| formula | theory | remark | result |
|---|---|---|---|
| Ga0.3125In0.6875As/Al0.375In0.625As heterostructure (substrate: InP(001)) | HSE06 + spin-orbit coupling | - | conduction band offset (Al0.375In0.625As relative to Ga0.3125In0.6875As) 0.461 eV; valence band offset (Ga0.3125In0.6875As relative to Al0.375In0.625As) 0.210 eV; calculated energy gap of Ga0.3125In0.6875As 0.477 eV; calculated energy gap of Al0.375In0.625As 1.149 eV |
| Ga0.3125In0.6875As/AlSb0.4375As0.5625 heterostructure (substrate: InP(001)) | HSE06 + spin-orbit coupling | - | conduction band offset (AlSb0.4375As0.5625 relative to Ga0.3125In0.6875As) 0.948 eV; valence band offset (Ga0.3125In0.6875As relative to AlSb0.4375As0.5625) 0.127 eV; calculated energy gap of Ga0.3125In0.6875As 0.477 eV; calculated energy gap of AlSb0.4375As0.5625 1.55 eV |
| In0.0625Al0.375Ga0.5625Sb/Ga0.5625Al0.4375Sb heterostructure (substrate: GaSb(001)) | HSE06 + spin-orbit coupling | - | conduction band offset (Ga0.5625Al0.4375Sb relative to In0.0625Al0.375Ga0.5625Sb) 0.0213 eV; valence band offset (In0.0625Al0.375Ga0.5625Sb relative to Ga0.5625Al0.4375Sb) 0.0534 eV; calculated energy gap of In0.0625Al0.375Ga0.5625Sb 1.04 eV; calculated energy gap of Ga0.5625Al0.4375Sb 1.12 eV |
| silicon/Si0.6875Ge0.1875Sn0.125 heterostructure (substrate: Si0.96875Sn0.03125(001)) | HSE06 + spin-orbit coupling | - | conduction band offset (Si0.6875Ge0.1875Sn0.125 relative to Si) 0.125 eV; valence band offset (Si relative to Si0.6875Ge0.1875Sn0.125) -0.567 eV; calculated energy gap of Si 1.03 eV; calculated energy gap of Si0.6875Ge0.1875Sn0.125 0.585 eV |
| silicon/Ge0.21875Si0.78125 heterostructure (substrate: Si0.71875Ge0.28125(001)) | HSE06 + spin-orbit coupling | - | conduction band offset (Ge0.21875Si0.78125 relative to Si) 0.180 eV; valence band offset (Si relative to Ge0.21875Si0.78125) -0.114 eV; calculated energy gap of Si 0.940 eV; calculated energy gap of Ge0.21875Si0.78125 1.005 eV |
| strontium stannate/yttrium scandate heterostructure (substrate: YScO3(001)) | a dielectric-dependent hybrid + spin-orbit coupling | this method failed a lab check: barrier for electrons | conduction band offset (YScO3 relative to SrSnO3) 3.032 eV |
| gallium phosphide/Ga0.875Al0.125P heterostructure (substrate: Ga0.875Al0.125P(001)) | HSE06 + spin-orbit coupling | - | conduction band offset (Ga0.875Al0.125P relative to GaP) -0.048 eV; valence band offset (GaP relative to Ga0.875Al0.125P) 0.079 eV; calculated energy gap of GaP 2.208 eV; calculated energy gap of Ga0.875Al0.125P 2.239 eV |
| Al0.375Ga0.625Sb/GaSb on GaSb(110) | HSE06 + spin-orbit coupling | - | conduction band offset (GaSb relative to Al0.375Ga0.625Sb) -0.298 eV; valence band offset (Al0.375Ga0.625Sb relative to GaSb) -0.156 eV; calculated energy gap of Al0.375Ga0.625Sb 1.05 eV; calculated energy gap of GaSb 0.593 eV |